At the r2SCAN+rVV10 level, Y4Te3S (R-3m) shows an electrons per atom (filled shells, Y 4d) of 2.2, an electrons per atom (filled shells, Te 5s) of 1.6, a band centre from the Fermi level (filled shells, Te 5s) of -12.89 eV, an electrons per atom (filled shells, Te 5p) of 4.5, a band centre from the Fermi level (filled shells, Te 5p) of -4.55 eV and an electrons per atom (filled shells, S 3p) of 4.6. According to r2SCAN+U, RbPu2Cl5 (I4/mcm) has an electrons per atom (filled shells, Rb 4p) of 6.0, a band centre from the valence band top (filled shells, Rb 4p) of -13.07 eV, an electrons per atom (filled shells, Pu 6d) of 1.1, a band centre from the valence band top (filled shells, Pu 6d) of -5.89 eV, an electrons per atom (filled shells, Pu 5f) of 5.9 and a band centre from the valence band top (filled shells, Pu 5f) of -0.71 eV. At the r²SCAN level, In1 Zn5 (#123) shows an electrons per atom (filled shells, Zn 3d) of 10, a band centre from the Fermi level (filled shells, Zn 3d) of -7.81 eV, an electrons per atom (filled shells, In 5s) of 1.3, a band centre from the Fermi level (filled shells, In 5s) of -5.54 eV, an electrons per atom (filled shells, In 5p) of 2.5 and a band centre from the Fermi level (filled shells, In 5p) of -4.12 eV. At the r²SCAN level, Sr3ZnGa3 (C2/m) shows an electrons per atom (filled shells, Zn 3d) of 10, a band centre from the Fermi level (filled shells, Zn 3d) of -7.21 eV, an electrons per atom (filled shells, Ga 4s) of 1.5, a band centre from the Fermi level (filled shells, Ga 4s) of -5.93 eV, an electrons per atom (filled shells, Ga 4p) of 3.0 and a band centre from the Fermi level (filled shells, Ga 4p) of -1.54 eV. According to r2SCAN+rVV10, C15H14F2O3S (#2) has an electrons per atom (filled shells, C 2p) of 2.8, a band centre from the valence band top (filled shells, C 2p) of -4.51 eV, an electrons per atom (filled shells, H 1s) of 0.7, a band centre from the valence band top (filled shells, H 1s) of -5.19 eV, an electrons per atom (filled shells, O 2p) of 4.7 and a band centre from the valence band top (filled shells, O 2p) of -3.83 eV. At the r²SCAN level, Au1 C2 Hf3 (#194) shows an electrons per atom (filled shells, Hf 5d) of 2.9, an electrons per atom (filled shells, Au 5d) of 9.5, a band centre from the Fermi level (filled shells, Au 5d) of -4.82 eV, an electrons per atom (filled shells, C 2p) of 3.4 and a band centre from the Fermi level (filled shells, C 2p) of -3.30 eV. At the r²SCAN level, Ni4Rh3Zn (I4/mmm) shows an electrons per atom (filled shells, Ni 3d) of 8.8, a band centre from the Fermi level (filled shells, Ni 3d) of -2.15 eV, an electrons per atom (filled shells, Rh 4d) of 8.4, a band centre from the Fermi level (filled shells, Rh 4d) of -2.96 eV, an electrons per atom (filled shells, Zn 3d) of 10 and a band centre from the Fermi level (filled shells, Zn 3d) of -7.20 eV. At the r2SCAN+rVV10 level, C11H13N3O8 (P-1) shows an electrons per atom (filled shells, N 2p) of 3.6 and a band centre from the valence band top (filled shells, N 2p) of -4.44 eV. According to r²SCAN, CeAg2TeO6 (R-3) has an electrons per atom (filled shells, Te 5s) of 0.7, a band centre from the valence band top (filled shells, Te 5s) of -9.59 eV, an electrons per atom (filled shells, Te 5p) of 1.2, a band centre from the valence band top (filled shells, Te 5p) of -5.80 eV, an electrons per atom (filled shells, O 2p) of 4.9 and a band centre from the valence band top (filled shells, O 2p) of -2.88 eV. According to r²SCAN, As4 Au1 Ni1 (#14) has an electrons per atom (filled shells, As 4p) of 3.4 and a band centre from the Fermi level (filled shells, As 4p) of -3.86 eV. At the r²SCAN level, Co1 Mo2 P4 V1 (#164) shows an electrons per atom (filled shells, P 3p) of 3.5 and a band centre from the Fermi level (filled shells, P 3p) of -4.67 eV. According to r²SCAN, C1 Co2 Ge2 Sr2 (#12) has an electrons per atom (filled shells, C 2p) of 3.4 and a band centre from the Fermi level (filled shells, C 2p) of -3.71 eV. According to r²SCAN, Ge4 La2 Pt1 Zn3 (#115) has an electrons per atom (filled shells, Zn 3d) of 9.9, a band centre from the Fermi level (filled shells, Zn 3d) of -7.99 eV, an electrons per atom (filled shells, Ge 4s) of 1.5, a band centre from the Fermi level (filled shells, Ge 4s) of -8.91 eV, an electrons per atom (filled shells, Ge 4p) of 3.2 and a band centre from the Fermi level (filled shells, Ge 4p) of -3.37 eV. According to r²SCAN, Ge1 Rh2 Y6 (#71) has an electrons per atom (filled shells, Y 4d) of 2.0, a band centre from the Fermi level (filled shells, Y 4d) of -1.81 eV, an electrons per atom (filled shells, Rh 4d) of 8.4, a band centre from the Fermi level (filled shells, Rh 4d) of -2.78 eV, an electrons per atom (filled shells, Ge 4s) of 1.4 and a band centre from the Fermi level (filled shells, Ge 4s) of -8.55 eV. At the r²SCAN level, Ba1 Ga5 Pt3 (#63) shows an electrons per atom (filled shells, Ga 4p) of 2.2 and a band centre from the Fermi level (filled shells, Ga 4p) of -3.94 eV. At the r²SCAN level, Cu4 Ga2 Zr3 (#12) shows an electrons per atom (filled shells, Zr 4d) of 3.1, a band centre from the Fermi level (filled shells, Zr 4d) of -2.12 eV, an electrons per atom (filled shells, Cu 3d) of 9.6, a band centre from the Fermi level (filled shells, Cu 3d) of -3.31 eV, an electrons per atom (filled shells, Ga 4s) of 1.2 and a band centre from the Fermi level (filled shells, Ga 4s) of -6.83 eV. At the r²SCAN level, Fe4 Ge2 Hf3 Si2 (#71) shows an electrons per atom (filled shells, Hf 5d) of 3.2, a band centre from the Fermi level (filled shells, Hf 5d) of -2.83 eV, an electrons per atom (filled shells, Fe 3d) of 6.8, a band centre from the Fermi level (filled shells, Fe 3d) of -2.52 eV, an electrons per atom (filled shells, Ge 4s) of 1.3 and a band centre from the Fermi level (filled shells, Ge 4s) of -9.59 eV. According to r2SCAN+rVV10, Cs3La2DyTe6 (C2/m) has an electrons per atom (filled shells, Te 5s) of 1.7, a band centre from the valence band top (filled shells, Te 5s) of -9.84 eV, an electrons per atom (filled shells, Te 5p) of 4.8 and a band centre from the valence band top (filled shells, Te 5p) of -1.30 eV. At the r²SCAN level, SrEuMgWO6 (F-43m) shows an electrons per atom (filled shells, O 2p) of 5.1 and a band centre from the valence band top (filled shells, O 2p) of -5.24 eV. According to r²SCAN, La4FeSn8 (Pmm2) has an electrons per atom (filled shells, Sn 5s) of 1.4, a band centre from the Fermi level (filled shells, Sn 5s) of -7.07 eV, an electrons per atom (filled shells, Sn 5p) of 2.6 and a band centre from the Fermi level (filled shells, Sn 5p) of -2.13 eV. At the r²SCAN level, Y2ScHf3N6 (C2/m) shows an electrons per atom (filled shells, Y 4d) of 1.7, a band centre from the Fermi level (filled shells, Y 4d) of -4.15 eV, an electrons per atom (filled shells, Sc 3d) of 1.5, a band centre from the Fermi level (filled shells, Sc 3d) of -3.75 eV, an electrons per atom (filled shells, Hf 5d) of 2.2 and a band centre from the Fermi level (filled shells, Hf 5d) of -4.67 eV. According to r²SCAN, Ag4 Rb2 S3 (#12) has an electrons per atom (filled shells, Rb 4p) of 6.0, a band centre from the valence band top (filled shells, Rb 4p) of -11.32 eV, an electrons per atom (filled shells, Ag 4d) of 9.8, a band centre from the valence band top (filled shells, Ag 4d) of -4.05 eV, an electrons per atom (filled shells, S 3p) of 5.1 and a band centre from the valence band top (filled shells, S 3p) of -2.70 eV. According to r²SCAN, Mn2 Sn5 Yb4 (#12) has an electrons per atom (filled shells, Sn 5s) of 1.3, a band centre from the Fermi level (filled shells, Sn 5s) of -7.57 eV, an electrons per atom (filled shells, Sn 5p) of 3.0 and a band centre from the Fermi level (filled shells, Sn 5p) of -2.45 eV. At the r²SCAN level, Ag1 Cu2 Y2 (#127) shows an electrons per atom (filled shells, Y 4d) of 2.2, a band centre from the Fermi level (filled shells, Y 4d) of -2.06 eV, an electrons per atom (filled shells, Cu 3d) of 9.7, a band centre from the Fermi level (filled shells, Cu 3d) of -3.43 eV, an electrons per atom (filled shells, Ag 4d) of 9.8 and a band centre from the Fermi level (filled shells, Ag 4d) of -4.93 eV. According to r²SCAN, BaMg2Ag2 (I4/mmm) has an electrons per atom (filled shells, Ba 5p) of 6.0, a band centre from the Fermi level (filled shells, Ba 5p) of -13.98 eV, an electrons per atom (filled shells, Ag 4d) of 9.9 and a band centre from the Fermi level (filled shells, Ag 4d) of -5.12 eV. According to r²SCAN, Au3 Ba3 In1 (#12) has an electrons per atom (filled shells, In 5p) of 2.5 and a band centre from the Fermi level (filled shells, In 5p) of -2.22 eV. At the r²SCAN level, Ca3Y (R-3m) shows an electrons per atom (filled shells, Y 4d) of 2.1 and a band centre from the Fermi level (filled shells, Y 4d) of -0.60 eV. At the r²SCAN level, Ce3 La4 N8 Y1 (#166) shows an electrons per atom (filled shells, Ce 4f) of 1.0, a band centre from the Fermi level (filled shells, Ce 4f) of -1.11 eV, an electrons per atom (filled shells, Y 4d) of 1.3, a band centre from the Fermi level (filled shells, Y 4d) of -2.52 eV, an electrons per atom (filled shells, N 2p) of 4.0 and a band centre from the Fermi level (filled shells, N 2p) of -2.54 eV. According to r2SCAN+rVV10, PbEu2I6 (R-3m) has an electrons per atom (filled shells, Pb 6s) of 2.0, a band centre from the valence band top (filled shells, Pb 6s) of -9.03 eV, an electrons per atom (filled shells, Pb 6p) of 1.6, an electrons per atom (filled shells, Eu 5d) of 1.3, an electrons per atom (filled shells, Eu 4f) of 7.0 and a band centre from the valence band top (filled shells, Eu 4f) of -0.13 eV. According to r2SCAN+rVV10, CaLaAsS (R3m) has an electrons per atom (filled shells, La 5d) of 1.9, an electrons per atom (filled shells, La 4f) of 0.2, a band centre from the valence band top (filled shells, La 4f) of -1.12 eV, an electrons per atom (filled shells, As 4s) of 1.6, a band centre from the valence band top (filled shells, As 4s) of -9.03 eV and an electrons per atom (filled shells, As 4p) of 4.3. At the r²SCAN level, NiAsS (P21/c) shows an electrons per atom (filled shells, S 3p) of 4.5 and a band centre from the Fermi level (filled shells, S 3p) of -4.75 eV. According to r2SCAN+rVV10, Br3 Hg1 Li1 (#36) has an electrons per atom (filled shells, Hg 5d) of 10, a band centre from the valence band top (filled shells, Hg 5d) of -5.61 eV, an electrons per atom (filled shells, Br 4p) of 5.6 and a band centre from the valence band top (filled shells, Br 4p) of -1.47 eV.